orthorhombic La$_{4}$FeSb$_{2}$Se$_{10}$ (space group Pbcm, orthorhombic)
functional: revPBE
remark: in its own antiferromagnetic order
net moment: 0.00 μB/formula unit

triclinic Sr$_{13}$LuCu$_{27}$PdO$_{28}$ (space group P1, triclinic)
functional: B3LYP
net moment: 0.00 μB/formula unit

orthorhombic cobalt iridium nickel silicide CoIrNi$_{2}$Si$_{4}$ (space group Pmm2, orthorhombic)
functional: LDA
net moment: 0.08 μB/formula unit

tetragonal K$_{2}$AlH$_{4}$F (space group P4/mmm, tetragonal)
functional: r²SCAN
net moment: 0.00 μB/formula unit

Zr6RhSb2 (space group P-62m)
functional: r²SCAN
net moment: 0.00 μB/formula unit

trigonal thallium indium telluride TlInTe (space group P3m1, trigonal)
functional: r²SCAN+rVV10
net moment: 0.00 μB/formula unit

trigonal RuIrCo intermetallic (space group P3m1, trigonal)
functional: revPBE
net moment: 0.00 μB/formula unit

tetragonal LaFe$_{2}$Co$_{2}$ intermetallic (space group I4/mmm, tetragonal)
functional: PBE
net moment: 7.32 μB/formula unit

modified pyrochlore RbFe$_{2}$F$_{6}$
functional: r²SCAN+U
net moment: 0.00 μB/formula unit

rhombohedral potassium erbium telluride KErTe$_{2}$ (space group R$\bar{3}$m, rhombohedral)
functional: r²SCAN+rVV10
remark: 4f moments left out
net moment: 0.00 μB/formula unit

monoclinic lithium barium aluminum fluoride LiBaAlF$_{6}$ (space group P2$_{1}$/c, monoclinic)
functional: r²SCAN
net moment: 0.00 μB/formula unit

cubic lithium iridium silicide Li$_{2}$IrSi (space group F$\bar{4}$3m, cubic)
functional: PBEsol
net moment: 0.00 μB/formula unit